DFT results

Q: What does r²SCAN+rVV10 give for monoclinic C10H12IN3O6S in No. 11?
A: The average QTAIM atomic volume of C is 9.5 Å^3, the average QTAIM atomic volume of H is 3.2 Å^3, the average QTAIM atomic volume of O is 16.8 Å^3, the average QTAIM atomic volume of N is 15.4 Å^3, the average QTAIM atomic volume of S is 4.9 Å^3 and the average QTAIM atomic volume of I is 42.6 Å^3.

Task: estimate the r2SCAN meta-GGA result for the (110) surface of SrCa3F8 in Pm-3m (ending in SrCaF4 over Ca2F4, from the bulk band edges).
Answer: surface electron affinity -0.44 eV